Within r2SCAN meta-GGA, monoclinic IrPb₂SrO₆ [P2₁/c] is found to have a volume of 15.0 Å^3/atom.